compound  space group  functional  remark  net magnetic moment [μB per formula unit]
C$_{16}$H$_{18}$CuO$_{10}$  No. 2  r2SCAN+rVV10  -  1.00
Ba5Ni2CrO10  I4/mmm  r2SCAN  another spin order may be lower  4.25
Zr$_{3}$Ti$_{2}$Ni$_{3}$  No. 193  r2SCAN  -  0.00
KHf$_{2}$Ni$_{2}$BiSb$_{2}$  No. 156  r2SCAN  -  0.00
MnCrPt$_{6}$  No. 123  LDA (VWN)  other calculations of this phase find no net moment  6.63
MnSbS$_{2}$Cl  No. 62  r2SCAN+rVV10  -  0.00
Sr$_{2}$Cu$_{3}$O$_{4}$Br$_{2}$  No. 139  PW91  -  0.00
Fe$_{3}$In  No. 225  PBEsol  another spin order may be lower  6.70
ZrSi$_{2}$O$_{6}$  No. 15  r2SCAN  -  0.00
SrPd4Te2  P42/mnm  r2SCAN  -  0.00
CsCrF$_{4}$  No. 189  r2SCAN+U  -  0.00
Hf3Si2N6  P63/mmc  r2SCAN  -  0.00
Cr$_{2}$ZrTi$_{2}$CN$_{4}$  No. 44  MS-PBEl  another spin order may be lower  4.69
ScAlTe  No. 129  r2SCAN+rVV10  the magnetic order is undecided  0.68
ZrSi2N4  P6122  r2SCAN  -  0.00
EuSc2O4I  P4/mmm  r2SCAN  another spin order may be lower  6.0